Calculated properties

Task: estimate the r2SCAN+rVV10 with HSE06 band edges result for C2/c Lu2SiO5(11-1) on Imm2 SrSi6N8(010).
Answer: valence band offset of Lu₂SiO₅ with respect to SrSi₆N₈ -1.84 eV and conduction band offset of Lu₂SiO₅ with respect to SrSi₆N₈ 0.237 eV

Task: estimate the r²SCAN result for AgCu₇ (C2/m, No. 12).
Answer: ε2 at 0.5 eV excluding the intraband (Drude) term 9.1, ε2 at 0.75 eV excluding the intraband (Drude) term 2.3, ε2 at 1 eV excluding the intraband (Drude) term 0.90, ε2 at 1.25 eV excluding the intraband (Drude) term 0.44, ε2 at 1.5 eV excluding the intraband (Drude) term 0.32 and ε2 at 2 eV excluding the intraband (Drude) term 6.9

Q: What does r2SCAN + spin-orbit coupling give for Cd5O4(OH)2 (P-3m1)?
A: The SOC-induced valence-band spin splitting is 0.00 meV, the valence-band spin-splitting constant is 0.00 eV Å, the spin splitting ΔCB is 0.00 meV and the conduction-band spin-splitting coefficient α is 0.00 eV Å.

Q: What does r²SCAN give for Ni₃Sc₂Si₅ (Ibam, No. 72)?
A: The elastic stiffness C11 is 229 GPa, the elastic stiffness C12 is 136 GPa, the elastic stiffness C13 is 110 GPa, the elastic stiffness C22 is 239 GPa, the elastic stiffness C23 is 102 GPa and the elastic stiffness C33 is 217 GPa.

Q: What does PBEsol, with HSE06's band energies give for Al₂Mg₂SSe₄ (P-3m1, No. 164)?
A: The acoustic-phonon contribution to the hole resistivity, to the nearest 5% is 0.00 %, the hole momentum relaxation time is 13 fs, the mobility of holes in the c direction for tetragonal, trigonal or hexagonal symmetry is 0.0 cm² V⁻¹ s⁻¹, the hole mobility μh along the most favorable axis, calculated with full matrix elements is 39 cm² V⁻¹ s⁻¹, the thermopower magnitude at a hole density of 10¹⁸ cm⁻³ from the same model is 430 μV/K and the valence-band DOS mass m*_DOS based on HSE06 band energies is 1.18 mₑ.

Task: estimate the r2SCAN with HSE06 band edges result for P_{Si} in BeNa₂O₄Si (P2₁/c, No. 14) (Δμ at the growth limit of lowest defect ΔHf) (remark: further charges may be stable).
Answer: E_form (EF at midgap) -0.12 eV

Task: estimate the r²SCAN result for Pt₄Rh₄W (P1, No. 1).
Answer: shortest W–Rh bond length 2.65 Å and shortest Rh–Pt bond length 2.67 Å

Task: estimate the r2SCAN+U result for BiFeO₆SrTi (R3, No. 146).
Answer: ρ 6.65 g cm⁻³ and ΔE vs. competing phases 21 meV/atom

Q: What does PBEsol give for GaIn₂ (C2/m, No. 12) (in the In₂Sn lattice) (remark: without LO-TO splitting)?
A: The ω_max(Γ) is 98 cm-1.

Q: What does r²SCAN give for Co₂Pd (P-3m1, No. 164)?
A: The principal component of the electric field gradient at the cobalt site is -1.31 ×10²¹ V/m², the asymmetry parameter η of the Co EFG tensor is 0.00, the Co quadrupolar coupling magnitude is 13.3 MHz, the highest ν_NQR(Co) is 2.85 MHz, the principal component of the electric field gradient at the palladium site is 4.38 ×10²¹ V/m² and the asymmetry parameter η of the Pd EFG tensor is 0.00.

Task: estimate the SevenNet-l3i5 (machine-learned potential) result for Mn₃S₂Sn₂ (R-3m, No. 166).
Answer: softest optical mode frequency at q = 0 (negative if unstable) 43.44 cm-1

Task: estimate the a dielectric-dependent hybrid + spin-orbit coupling result for the LaSc₀.₅Lu₀.₅O₃/LaScO₃ heterojunction, strained to LaSc₀.₅Lu₀.₅O₃ (001).
Answer: calculated energy gap of LaSc₀.₅Lu₀.₅O₃ 6.315 eV and calculated energy gap of LaScO₃ 6.073 eV

Task: estimate the HSE06 result for Br₂Cl₁₂Sr₇ (P-6, No. 174).
Answer: calculated energy band gap 6.06 eV

Task: estimate the r²SCAN result for MgScZn₄ (F-43m, No. 216).
Answer: principal component of the electric field gradient at the scandium site 0.00 ×10²¹ V/m², principal component of the electric field gradient at the magnesium site 0.00 ×10²¹ V/m², principal component of the electric field gradient at the zinc site 0.42 ×10²¹ V/m², asymmetry parameter η of the Zn EFG tensor 0.00, Zn quadrupolar coupling magnitude 1.25 MHz and highest ν_NQR(Zn) 0.374 MHz

Q: What does rVV10 give for C₂H₆Zn (P2₁/c, No. 14) (under an applied pressure of 3 GPa) (remark: doubtful)?
A: The hole effective mass (harmonic mean over directions) is 1.687 mₑ.

Task: estimate the HSE06 + spin-orbit coupling result for Ca₂GaGeP (P2₁/m, No. 11).
Answer: undoped electrical conductivity over relaxation time along the third principal axis at 300 K 0.0014 ×10¹⁸ per Ω m s, undoped electrical conductivity over relaxation time along the third principal axis at 600 K 0.096 ×10¹⁸ per Ω m s and undoped electrical conductivity over relaxation time along the third principal axis at 900 K 0.46 ×10¹⁸ per Ω m s